[r²SCAN] BaCuAl6 (space group P4/mmm, #123): free-carrier plasma energy without interband screening = 4.52 eV, minimum principal-axis bare plasma energy ħω_p,min = 3.14 eV, lowest-energy plasmon = 12.76 eV, solar absorptivity of the opaque material = 40 %, visible light transmittance of a 10 nm film = 15 %, width of the hyperbolic region = 0.00 eV
[r²SCAN] CaNiCu2 (space group R3m, #160): free-carrier plasma energy without interband screening = 5.40 eV, minimum principal-axis bare plasma energy ħω_p,min = 3.91 eV, lowest-energy plasmon = 7.58 eV, plasmonic quality factor −ε1/ε2 at 633 nm = 0.50, solar absorptivity of the opaque material = 39 %, visible light transmittance of a 10 nm film = 37 %
[r²SCAN] FeCoIr3 (space group R3m, #160): free-carrier plasma energy without interband screening = 6.29 eV, minimum principal-axis bare plasma energy ħω_p,min = 3.39 eV, plasmonic quality factor −ε1/ε2 at 633 nm = 0.70, solar absorptivity of the opaque material = 25 %, visible light transmittance of a 10 nm film = 14 %, width of the hyperbolic region = 0.00 eV
[r²SCAN] Mg6In5Ga (space group Cmmm, #65): free-carrier plasma energy without interband screening = 9.07 eV, minimum principal-axis bare plasma energy ħω_p,min = 8.68 eV, lowest-energy plasmon = 11.74 eV, plasmonic quality factor −ε1/ε2 at 633 nm = 0.63, solar absorptivity of the opaque material = 16 %, visible light transmittance of a 10 nm film = 12 %
[r²SCAN] UNi2B2C (space group I4/mmm, #139): free-carrier plasma energy without interband screening = 2.62 eV, lowest-energy plasmon = 18.52 eV, plasmonic quality factor −ε1/ε2 at 633 nm = 0.09, solar absorptivity of the opaque material = 42 %, visible light transmittance of a 10 nm film = 25 %, average interband ε₂ between 800 and 2500 nm = 43
[r²SCAN] Pd5GaTe (space group P4/mmm, #123): free-carrier plasma energy without interband screening = 3.46 eV, plasmonic quality factor −ε1/ε2 at 633 nm = 0.53, solar absorptivity of the opaque material = 37 %, visible light transmittance of a 10 nm film = 23 %, width of the hyperbolic region = 0.00 eV, average interband ε₂ between 800 and 2500 nm = 44
[r²SCAN] MgNi6P4 (space group P-6m2, #187): free-carrier plasma energy without interband screening = 3.40 eV, minimum principal-axis bare plasma energy ħω_p,min = 3.00 eV, lowest-energy plasmon = 20.56 eV, plasmonic quality factor −ε1/ε2 at 633 nm = 0.05, solar absorptivity of the opaque material = 45 %, visible light transmittance of a 10 nm film = 35 %
[r²SCAN] Hf2In3 (space group P4/m, #83): free-carrier plasma energy without interband screening = 3.69 eV, minimum principal-axis bare plasma energy ħω_p,min = 2.97 eV, lowest-energy plasmon = 13.40 eV, solar absorptivity of the opaque material = 44 %, visible light transmittance of a 10 nm film = 20 %, width of the hyperbolic region = 0.00 eV
[r²SCAN] BaNiPtIn2 (space group P4/nmm, #129): free-carrier plasma energy without interband screening = 4.37 eV, minimum principal-axis bare plasma energy ħω_p,min = 2.93 eV, lowest-energy plasmon = 10.98 eV, plasmonic quality factor −ε1/ε2 at 633 nm = 0.64, solar absorptivity of the opaque material = 38 %, visible light transmittance of a 10 nm film = 37 %
[r²SCAN] PdBe12 (space group I4/mmm, #139): free-carrier plasma energy without interband screening = 4.03 eV, minimum principal-axis bare plasma energy ħω_p,min = 3.68 eV, lowest-energy plasmon = 19.36 eV, solar absorptivity of the opaque material = 47 %, visible light transmittance of a 10 nm film = 29 %, width of the hyperbolic region = 0.00 eV
[r²SCAN] Li2CdSb (space group Fm-3m, #225): free-carrier plasma energy without interband screening = 6.34 eV, lowest-energy plasmon = 1.37 eV, interband transition threshold = 1.24 eV, transparency bandwidth above the plasmon resonance = 0.00 eV, solar absorptivity of the opaque material = 41 %, visible light transmittance of a 10 nm film = 16 %
[r²SCAN] Ba2Pt6ZnB (space group R-3m, #166): free-carrier plasma energy without interband screening = 3.34 eV, minimum principal-axis bare plasma energy ħω_p,min = 2.06 eV, lowest-energy plasmon = 11.67 eV, solar absorptivity of the opaque material = 47 %, visible light transmittance of a 10 nm film = 26 %, width of the hyperbolic region = 0.00 eV